formula; space group; method; remark; result
Ni₃Pa₂O₈; C2/m; r2SCAN+U; -; "energy above the ground-state hull 128 meV/atom; volumetric mass density 8.05 g cm⁻³; formation enthalpy with spin-orbit coupling -2.585 eV/atom"
BaSeS; Cmcm; r2SCAN+rVV10; -; "energy above the ground-state hull 55 meV/atom; atomization energy per atom 4.29 eV/atom; volumetric mass density 4.56 g cm⁻³"
CsRb₂TlBr₄; P2/m; r2SCAN+rVV10; -; "energy above the ground-state hull 31 meV/atom; atomization energy per atom 3.05 eV/atom; volumetric mass density 4.22 g cm⁻³; formation enthalpy with spin-orbit coupling -1.691 eV/atom"
Rb₃CuPd₂F₉; C2/m; r2SCAN; -; "energy above the ground-state hull 12 meV/atom; atomization energy per atom 3.69 eV/atom; volumetric mass density 5.13 g cm⁻³"
FeRhF6; P-31c; r2SCAN+U; -; "energy above the ground-state hull 27 meV/atom; volumetric mass density 4.76 g cm⁻³"
Na4TmSc3Se8; R-3m; r2SCAN; -; "energy above the ground-state hull 4 meV/atom; volumetric mass density 4.55 g cm⁻³"
CsTeSe₃; P2₁/c; r2SCAN+rVV10; -; "energy above the ground-state hull 0.0 meV/atom; atomization energy per atom 2.85 eV/atom; volumetric mass density 4.92 g cm⁻³; formation enthalpy with spin-orbit coupling -0.569 eV/atom"
KCrP₂Se₅S₂; C2; r2SCAN+rVV10; -; "energy above the ground-state hull 3 meV/atom; atomization energy per atom 3.43 eV/atom; volumetric mass density 3.58 g cm⁻³"
C₁₁H₁₆BNO₄; P2₁; r2SCAN+rVV10; -; "energy above the ground-state hull 142 meV/atom; atomization energy per atom 4.81 eV/atom; volumetric mass density 1.37 g cm⁻³"
Al₂AmBr₈; P2/c; r2SCAN+rVV10; -; "energy above the ground-state hull 0.0 meV/atom; atomization energy per atom 3.49 eV/atom; volumetric mass density 4.43 g cm⁻³; formation enthalpy with spin-orbit coupling -1.468 eV/atom"
Tl3Mg2US6; C2/m; r2SCAN; -; "energy above the ground-state hull 0.0 meV/atom; atomization energy per atom 3.96 eV/atom; volumetric mass density 6.29 g cm⁻³; formation enthalpy with spin-orbit coupling -1.195 eV/atom"
TlCrHfSe₄; P2/m; r2SCAN+rVV10; -; "energy above the ground-state hull 17 meV/atom; atomization energy per atom 4.43 eV/atom; volumetric mass density 6.57 g cm⁻³; formation enthalpy with spin-orbit coupling -1.040 eV/atom"
Na2AgHgF8; P-1; r2SCAN; -; "energy above the ground-state hull 17 meV/atom; atomization energy per atom 2.92 eV/atom; volumetric mass density 5.11 g cm⁻³; formation enthalpy with spin-orbit coupling -1.887 eV/atom"
SrCuPuSe₃; Cmcm; r2SCAN+rVV10; -; "energy above the ground-state hull 0.0 meV/atom; atomization energy per atom 4.65 eV/atom; volumetric mass density 7.03 g cm⁻³; formation enthalpy with spin-orbit coupling -1.645 eV/atom"
C₁₂H₁₉Cl₃N₂O; P1; r2SCAN+rVV10; -; "energy above the ground-state hull 175 meV/atom; atomization energy per atom 4.40 eV/atom; volumetric mass density 1.47 g cm⁻³"
K₂Al₂Sb₃; P2₁/c; r2SCAN+rVV10; -; "energy above the ground-state hull 0.0 meV/atom; atomization energy per atom 3.02 eV/atom; volumetric mass density 3.74 g cm⁻³; formation enthalpy with spin-orbit coupling -0.487 eV/atom"
Re₂Te₃Se; P1̄; r2SCAN+rVV10; -; "energy above the ground-state hull 37 meV/atom; atomization energy per atom 4.58 eV/atom; volumetric mass density 9.33 g cm⁻³; formation enthalpy with spin-orbit coupling -0.174 eV/atom"
C₃H₆KO₇P; P2₁2₁2₁; r2SCAN+rVV10; -; "energy above the ground-state hull 125 meV/atom; atomization energy per atom 4.65 eV/atom; volumetric mass density 1.94 g cm⁻³"
Cs₂NaPuAt₆; Fm3̄m; r2SCAN+rVV10; One compound that might be among its lowest competing phases, Na2PuAt6 (structure by analogy, space group P1, with 36 atoms in its primitive cell), went uncalculated, so the energy above the hull may be too low; energy above the ground-state hull 52 meV/atom
Cs2UO2F4; C2/m; r2SCAN; -; "energy above the ground-state hull 0.0 meV/atom; atomization energy per atom 5.14 eV/atom; volumetric mass density 5.51 g cm⁻³; formation enthalpy with spin-orbit coupling -3.380 eV/atom"
LaMnN₃; Cmcm; r2SCAN; -; "energy above the ground-state hull 150 meV/atom; atomization energy per atom 5.09 eV/atom; volumetric mass density 5.87 g cm⁻³"
ErCo(CN)₆; P6₃/mmc; r2SCAN; 4f levels left out; "energy above the ground-state hull 234 meV/atom; volumetric mass density 2.09 g cm⁻³"
Cu₂FeIrO₄; P3̄m1; r2SCAN+U; -; "energy above the ground-state hull 114 meV/atom; volumetric mass density 7.67 g cm⁻³; formation enthalpy with spin-orbit coupling -0.946 eV/atom"
C₄H₁₁Br₂N; Pnma; r2SCAN+rVV10; -; "energy above the ground-state hull 135 meV/atom; atomization energy per atom 3.77 eV/atom; volumetric mass density 2.05 g cm⁻³"